DFT-r2SCAN gives tetragonal Fe₄HfSb₄Ti₃ (I4̄2m, tetragonal) an average volume per atom of 18.3 Å^3/atom. DFT-r2SCAN predicts that monoclinic Cu₇Zr₂ (C2/m, monoclinic) has an average volume per atom of 13.8 Å^3/atom. DFT-r2SCAN gives hexagonal CoHf₆Sb₂ (P6̄2m, hexagonal) a ρλ along the worst axis of 66.2 ×10⁻¹⁶ Ω m². DFT-HSE06 gives orthorhombic O₇Sn₂Zn₃ (Cmc2₁, orthorhombic) a theoretical band gap of 2.99 eV. DFT (LDA) gives trigonal C₅CrSi₃Ti (P3m1, trigonal) a formation energy of 0.06 eV atom⁻¹. DFT-r2SCAN predicts that α-B₃O₆Pr (remark: 4f levels left out) has an E_above_hull of 0.0 meV/atom and a crystal density of 4.33 g/cm³. r2SCAN+rVV10 gives CsIn5S8 (C2/m) a crystal density of 4.77 g/cm³, an energy relative to competing phases of -4 meV/atom and a cohesive energy of 3.66 eV atom⁻¹. r2SCAN+U gives maxwellite-type FFeNaO₄S a Néel transition temperature of 18 K, a T_ord (mean field) of 68 K, a paramagnetic Curie–Weiss temperature of -70 K, a spin-wave bandwidth of 8.8 meV, a maximum spin-wave velocity of 4.7 km/s and a slowest magnon speed of 0.97 km/s. DFT-r2SCAN gives orthorhombic Ag₆O₄Sr (Pnna, orthorhombic) (calculated at 300 K) a cubic-to-harmonic force ratio in percent at classical thermal displacements of 25, a percentage share of four-phonon interactions in the scattering of heat-conducting phonons of 24 and a percent of lattice heat conduction due to interband phonon tunneling of 48. r2SCAN+rVV10 gives orthorhombic Ca₅SeTe₄ (Immm, orthorhombic) (calculated at 600 K) a κL ∥ a (within one 100 nm grain) of 2.2 W/mK, a phonon thermal conductivity in the b direction inside one 100 nm grain of 2.6 W/mK and a c-axis lattice thermal conductivity of a single 100 nm grain of 1.7 W/mK. HSE06+BSE gives rutile HfO2 (P42/mnm) a lowest direct exciton binding energy of 0.422 eV and a refractive index n at 589 nm with electron-hole interaction of 2.155. Experimentally, HfO2 (phase not stated) has a refractive index of 1.95 (infrared). DFT-r2SCAN predicts that hexagonal LiRh (P6̄m2, hexagonal) has a formation energy of -0.17 eV atom⁻¹.